Computed values

Crystal; Symmetry; Method; Total magnetic moment per formula unit [μB]
Bi2ZnFeO6; Pm; r²SCAN+U; 0.00